First-principles data

We ran r2SCAN+rVV10 on TeSe2 [P21/c] and found that its energy above hull is 53 meV/atom, its cohesive energy is 2.60 eV/atom, its density is 5.27 g/cm³ and its formation energy with spin-orbit coupling is 0.037 eV/atom.
When Ba2Ag4GeBi3 [P-4m2] is calculated with r2SCAN+rVV10, the resistivity times mean free path along worst axis is 47.0 ×10⁻¹⁶ Ω m².
When C8H18S2Te [C2/c] is calculated with r2SCAN+rVV10, the mean Bader basin volume (C) is 8.8 Å³, the mean Bader basin volume (H) is 7.0 Å³, the mean Bader basin volume (Te) is 34.6 Å³ and the mean Bader basin volume (S) is 28.4 Å³.
When the Ta-Cr-Mn compound Ta₂CrMn [Fm3̄m] is calculated with r2SCAN, the interband ε2 (3 eV) is 27 and the interband ε2 (5 eV) is 15.